Simulation summary

According to PBEsol, Ti3O [Cmcm] has a cell volume V (Z = 4) of 224.3 Å³ and a volume per atom of 14.02 Å³. At the MACE-MPA-0 (machine-learned potential) level, Ca2AlSbO6 [Fm-3m] shows a cell volume V of 465.7 Å³ and a number of atoms in the cell of 40.